Simulation summary

r²SCAN+D3 run on Si3H (space group P-3m1) finished: energy of formation = 0.0 eV/atom
MACE-MPA-0 (machine-learned potential) run on NV₃ (space group P6₃22) finished: energy of formation = -0.7 eV/atom
r²SCAN+rVV10 run on BaPbAu2Se4 (space group I222) finished: energy of formation = -0.7 eV/atom
r²SCAN+rVV10 run on Cs₃I₆La (space group P4₂/m) finished: energy of formation = -1.8 eV/atom